{"compound": "tetragonal Sr₄Pt₂Cd₆AlGa₇", "space_group": "No. 121", "method": "HSE06 hybrid DFT", "remark": "doubtful: the cell and its end members may not have kept one structure", "E_mix (ref. Sr₂PtCd₃Ga₄ and Sr₂PtCd₃Al₄, both P-4m2) [meV/atom]": 5.270}